r2SCAN+U run on CaNiCoF6 (space group #102) finished: vibrational free energy at 50 K = 49 meV atom⁻¹, vibrational free energy at 100 K = 46 meV atom⁻¹, vibrational free energy at 200 K = 34 meV atom⁻¹, vibrational free energy at 298 K = 13 meV atom⁻¹, vibrational free energy at 600 K = -92 meV atom⁻¹, vibrational free energy at 1000 K = -289 meV atom⁻¹
r²SCAN run on BaZn(CN2)2 (space group #61) finished: vibrational free energy at 50 K = 99 meV atom⁻¹, vibrational free energy at 100 K = 96 meV atom⁻¹, vibrational free energy at 200 K = 85 meV atom⁻¹, vibrational free energy at 298 K = 66 meV atom⁻¹, vibrational free energy at 600 K = -22 meV atom⁻¹, vibrational free energy at 1000 K = -190 meV atom⁻¹
r2SCAN+U+rVV10 run on C4H20MnN2O10S2 (space group #2) finished: vibrational free energy at 50 K = 212 meV atom⁻¹, vibrational free energy at 100 K = 211 meV atom⁻¹, vibrational free energy at 200 K = 206 meV atom⁻¹, vibrational free energy at 298 K = 196 meV atom⁻¹, vibrational free energy at 600 K = 147 meV atom⁻¹, vibrational free energy at 1000 K = 44 meV atom⁻¹
r²SCAN run on Ti2Pd2GaBi (space group #122) finished: vibrational free energy at 50 K = 30 meV atom⁻¹, vibrational free energy at 100 K = 26 meV atom⁻¹, vibrational free energy at 200 K = 7 meV atom⁻¹, vibrational free energy at 298 K = -23 meV atom⁻¹, vibrational free energy at 600 K = -157 meV atom⁻¹, vibrational free energy at 1000 K = -395 meV atom⁻¹
r2SCAN+U run on CuCr3(PO4)4 (space group #6) finished: vibrational free energy at 50 K = 93 meV atom⁻¹, vibrational free energy at 100 K = 93 meV atom⁻¹, vibrational free energy at 200 K = 87 meV atom⁻¹, vibrational free energy at 298 K = 76 meV atom⁻¹, vibrational free energy at 600 K = 10 meV atom⁻¹, vibrational free energy at 1000 K = -128 meV atom⁻¹
r2SCAN+U run on Ca2BiMnO6 (space group #36) finished: vibrational free energy at 50 K = 61 meV atom⁻¹, vibrational free energy at 100 K = 59 meV atom⁻¹, vibrational free energy at 200 K = 48 meV atom⁻¹, vibrational free energy at 298 K = 28 meV atom⁻¹, vibrational free energy at 600 K = -67 meV atom⁻¹, vibrational free energy at 1000 K = -251 meV atom⁻¹
r²SCAN run on Na6Pb3P4S16 (space group #160) finished: vibrational free energy at 50 K = 39 meV atom⁻¹, vibrational free energy at 100 K = 34 meV atom⁻¹, vibrational free energy at 200 K = 15 meV atom⁻¹, vibrational free energy at 298 K = -15 meV atom⁻¹, vibrational free energy at 600 K = -146 meV atom⁻¹, vibrational free energy at 1000 K = -379 meV atom⁻¹
r²SCAN run on TaRhGe (space group #216) finished: vibrational free energy at 50 K = 33 meV atom⁻¹, vibrational free energy at 100 K = 30 meV atom⁻¹, vibrational free energy at 200 K = 14 meV atom⁻¹, vibrational free energy at 298 K = -13 meV atom⁻¹, vibrational free energy at 600 K = -139 meV atom⁻¹, vibrational free energy at 1000 K = -365 meV atom⁻¹
r²SCAN run on TiV2C2 (space group #71) finished: vibrational free energy at 50 K = 80 meV atom⁻¹, vibrational free energy at 100 K = 79 meV atom⁻¹, vibrational free energy at 200 K = 74 meV atom⁻¹, vibrational free energy at 298 K = 62 meV atom⁻¹, vibrational free energy at 600 K = -8 meV atom⁻¹, vibrational free energy at 1000 K = -154 meV atom⁻¹
r2SCAN+U run on InGaVF6 (space group P312) finished: vibrational free energy at 50 K = 47 meV atom⁻¹, vibrational free energy at 100 K = 43 meV atom⁻¹, vibrational free energy at 200 K = 28 meV atom⁻¹, vibrational free energy at 298 K = 3 meV atom⁻¹, vibrational free energy at 600 K = -113 meV atom⁻¹, vibrational free energy at 1000 K = -323 meV atom⁻¹
r²SCAN run on La2O2Te (space group I4/mmm) finished: vibrational free energy at 50 K = 39 meV atom⁻¹, vibrational free energy at 100 K = 35 meV atom⁻¹, vibrational free energy at 200 K = 17 meV atom⁻¹, vibrational free energy at 298 K = -11 meV atom⁻¹, vibrational free energy at 600 K = -137 meV atom⁻¹, vibrational free energy at 1000 K = -364 meV atom⁻¹
r²SCAN run on Ba2NbWN5 (space group Cmc21) finished: vibrational free energy at 50 K = 62 meV atom⁻¹, vibrational free energy at 100 K = 60 meV atom⁻¹, vibrational free energy at 200 K = 47 meV atom⁻¹, vibrational free energy at 298 K = 25 meV atom⁻¹, vibrational free energy at 600 K = -75 meV atom⁻¹, vibrational free energy at 1000 K = -265 meV atom⁻¹
r2SCAN+U run on Ca2MnZrO6 (space group #14) finished: vibrational free energy at 50 K = 65 meV atom⁻¹, vibrational free energy at 100 K = 64 meV atom⁻¹, vibrational free energy at 200 K = 57 meV atom⁻¹, vibrational free energy at 298 K = 41 meV atom⁻¹, vibrational free energy at 600 K = -42 meV atom⁻¹, vibrational free energy at 1000 K = -207 meV atom⁻¹
r²SCAN run on SrAl2(PO4)2F2 (space group P212121) finished: vibrational free energy at 50 K = 92 meV atom⁻¹, vibrational free energy at 100 K = 91 meV atom⁻¹, vibrational free energy at 200 K = 85 meV atom⁻¹, vibrational free energy at 298 K = 73 meV atom⁻¹, vibrational free energy at 600 K = 4 meV atom⁻¹, vibrational free energy at 1000 K = -138 meV atom⁻¹
r²SCAN run on Li3Gd(BO3)2 (space group #14) finished: vibrational free energy at 50 K = 95 meV atom⁻¹, vibrational free energy at 100 K = 94 meV atom⁻¹, vibrational free energy at 200 K = 88 meV atom⁻¹, vibrational free energy at 298 K = 75 meV atom⁻¹, vibrational free energy at 600 K = 7 meV atom⁻¹, vibrational free energy at 1000 K = -134 meV atom⁻¹
r2SCAN+rVV10 run on rock-salt CaSe (space group Fm-3m) finished: vibrational free energy at 50 K = 28 meV atom⁻¹, vibrational free energy at 100 K = 25 meV atom⁻¹, vibrational free energy at 200 K = 5 meV atom⁻¹, vibrational free energy at 298 K = -25 meV atom⁻¹, vibrational free energy at 600 K = -162 meV atom⁻¹, vibrational free energy at 1000 K = -403 meV atom⁻¹
r²SCAN run on CaAg2F8 (space group #124) finished: vibrational free energy at 50 K = 49 meV atom⁻¹, vibrational free energy at 100 K = 46 meV atom⁻¹, vibrational free energy at 200 K = 31 meV atom⁻¹, vibrational free energy at 298 K = 8 meV atom⁻¹, vibrational free energy at 600 K = -104 meV atom⁻¹, vibrational free energy at 1000 K = -310 meV atom⁻¹
r²SCAN run on MgCu4In (space group F-43m) finished: vibrational free energy at 50 K = 29 meV atom⁻¹, vibrational free energy at 100 K = 25 meV atom⁻¹, vibrational free energy at 200 K = 5 meV atom⁻¹, vibrational free energy at 298 K = -26 meV atom⁻¹, vibrational free energy at 600 K = -164 meV atom⁻¹, vibrational free energy at 1000 K = -407 meV atom⁻¹
r²SCAN run on Y2RuO6 (space group #14) finished: vibrational free energy at 50 K = 64 meV atom⁻¹, vibrational free energy at 100 K = 62 meV atom⁻¹, vibrational free energy at 200 K = 53 meV atom⁻¹, vibrational free energy at 298 K = 36 meV atom⁻¹, vibrational free energy at 600 K = -52 meV atom⁻¹, vibrational free energy at 1000 K = -225 meV atom⁻¹
r²SCAN run on Ho2CuGe4O12 (space group #2) finished: vibrational free energy at 50 K = 72 meV atom⁻¹, vibrational free energy at 100 K = 70 meV atom⁻¹, vibrational free energy at 200 K = 60 meV atom⁻¹, vibrational free energy at 298 K = 43 meV atom⁻¹, vibrational free energy at 600 K = -44 meV atom⁻¹, vibrational free energy at 1000 K = -214 meV atom⁻¹
r²SCAN run on BaCaSi (space group #129) finished: vibrational free energy at 50 K = 25 meV atom⁻¹, vibrational free energy at 100 K = 19 meV atom⁻¹, vibrational free energy at 200 K = -5 meV atom⁻¹, vibrational free energy at 298 K = -41 meV atom⁻¹, vibrational free energy at 600 K = -194 meV atom⁻¹, vibrational free energy at 1000 K = -456 meV atom⁻¹
r²SCAN run on β-AlF3 finished: vibrational free energy at 50 K = 72 meV atom⁻¹, vibrational free energy at 100 K = 71 meV atom⁻¹, vibrational free energy at 200 K = 65 meV atom⁻¹, vibrational free energy at 298 K = 51 meV atom⁻¹, vibrational free energy at 600 K = -26 meV atom⁻¹, vibrational free energy at 1000 K = -182 meV atom⁻¹
r²SCAN run on FeCoAs (space group #189) finished: vibrational free energy at 50 K = 35 meV atom⁻¹, vibrational free energy at 100 K = 33 meV atom⁻¹, vibrational free energy at 200 K = 17 meV atom⁻¹, vibrational free energy at 298 K = -9 meV atom⁻¹, vibrational free energy at 600 K = -132 meV atom⁻¹, vibrational free energy at 1000 K = -354 meV atom⁻¹
r2SCAN+U run on K5NaCe2(SO4)6 (space group C2/m) finished: vibrational free energy at 50 K = 84 meV atom⁻¹, vibrational free energy at 100 K = 81 meV atom⁻¹, vibrational free energy at 200 K = 70 meV atom⁻¹, vibrational free energy at 298 K = 51 meV atom⁻¹, vibrational free energy at 600 K = -38 meV atom⁻¹, vibrational free energy at 1000 K = -209 meV atom⁻¹
r2SCAN+rVV10 run on NaSmSe2 (space group R-3m) finished: vibrational free energy at 50 K = 23 meV atom⁻¹, vibrational free energy at 100 K = 18 meV atom⁻¹, vibrational free energy at 200 K = -5 meV atom⁻¹, vibrational free energy at 298 K = -40 meV atom⁻¹, vibrational free energy at 600 K = -191 meV atom⁻¹, vibrational free energy at 1000 K = -451 meV atom⁻¹
r2SCAN+rVV10 run on SnSO4 (space group #2) finished: vibrational free energy at 50 K = 84 meV atom⁻¹, vibrational free energy at 100 K = 80 meV atom⁻¹, vibrational free energy at 200 K = 67 meV atom⁻¹, vibrational free energy at 298 K = 47 meV atom⁻¹, vibrational free energy at 600 K = -46 meV atom⁻¹, vibrational free energy at 1000 K = -222 meV atom⁻¹
r²SCAN run on ReGaSi (space group P4/nmm) finished: vibrational free energy at 50 K = 44 meV atom⁻¹, vibrational free energy at 100 K = 42 meV atom⁻¹, vibrational free energy at 200 K = 29 meV atom⁻¹, vibrational free energy at 298 K = 7 meV atom⁻¹, vibrational free energy at 600 K = -102 meV atom⁻¹, vibrational free energy at 1000 K = -304 meV atom⁻¹
r2SCAN+rVV10 run on K2CuAs (space group #63) finished: vibrational free energy at 50 K = 21 meV atom⁻¹, vibrational free energy at 100 K = 15 meV atom⁻¹, vibrational free energy at 200 K = -12 meV atom⁻¹, vibrational free energy at 298 K = -50 meV atom⁻¹, vibrational free energy at 600 K = -210 meV atom⁻¹, vibrational free energy at 1000 K = -484 meV atom⁻¹
r2SCAN+rVV10 run on SeO2 (space group #135) finished: vibrational free energy at 50 K = 68 meV atom⁻¹, vibrational free energy at 100 K = 65 meV atom⁻¹, vibrational free energy at 200 K = 54 meV atom⁻¹, vibrational free energy at 298 K = 35 meV atom⁻¹, vibrational free energy at 600 K = -60 meV atom⁻¹, vibrational free energy at 1000 K = -239 meV atom⁻¹
r2SCAN+rVV10 run on Ba2Ca2BiPO (space group #107) finished: vibrational free energy at 50 K = 28 meV atom⁻¹, vibrational free energy at 100 K = 23 meV atom⁻¹, vibrational free energy at 200 K = 0.0 meV atom⁻¹, vibrational free energy at 298 K = -33 meV atom⁻¹, vibrational free energy at 600 K = -179 meV atom⁻¹, vibrational free energy at 1000 K = -432 meV atom⁻¹
r²SCAN run on Li2CuW2O8 (space group #2) finished: vibrational free energy at 50 K = 73 meV atom⁻¹, vibrational free energy at 100 K = 71 meV atom⁻¹, vibrational free energy at 200 K = 63 meV atom⁻¹, vibrational free energy at 298 K = 48 meV atom⁻¹, vibrational free energy at 600 K = -34 meV atom⁻¹, vibrational free energy at 1000 K = -196 meV atom⁻¹
r²SCAN run on Hf2N2S (space group P63/mmc) finished: vibrational free energy at 50 K = 63 meV atom⁻¹, vibrational free energy at 100 K = 61 meV atom⁻¹, vibrational free energy at 200 K = 51 meV atom⁻¹, vibrational free energy at 298 K = 32 meV atom⁻¹, vibrational free energy at 600 K = -60 meV atom⁻¹, vibrational free energy at 1000 K = -239 meV atom⁻¹